DFT results

We ran PBEsol on Sn6Se5 (No. 12) and found that its unit-cell volume (22 atoms) is 569.5 Å³.
When AlHo (No. 57) is calculated with PBE, the volume of the conventional unit cell (16 atoms) is 370.9 Å³.
We ran LDA on Rh and found that its volume of the conventional unit cell (4 atoms) is 53.18 Å³.
We ran PBEsol on Sc2LaNO2 (No. 164) and found that its conventional cell volume is 75.29 Å³ and its number of atoms in the cell is 6.
We ran LDA on Sn2MnZr6 (No. 189) and found that its cell volume (9 atoms) is 183.0 Å³.
When Au2As (Immm) is calculated with PBEsol, the unit cell volume (Z = 2) is 115.7 Å³.
We ran r2SCAN on ScS (No. 194) and found that its cell volume V is 72.12 Å³ and its number of atoms in the cell is 4.
When Sc2Lu2As3P (No. 139) is calculated with PBE, the unit-cell volume is 344.3 Å³ and the number of atoms in the cell is 16.
When Zn6Mg2SeSTe6 (No. 8) is calculated with SevenNet-l3i5 (machine-learned potential), the unit cell volume is 912.8 Å³ and the number of formula units Z is 2.
We ran r²SCAN+rVV10 on C9H16N2O3 (No. 2) and found that its volume of the conventional unit cell is 483.6 Å³ and its number of atoms in the cell is 60.
We ran PBEsol on Cd6Zn (R-3) and found that its unit cell volume (hexagonal axes, 21 atoms) is 428.2 Å³.
When SrRh6Bi4 (P-6m2) is calculated with r2SCAN, the cell volume is 219.8 Å³ and the number of atoms in the cell is 11.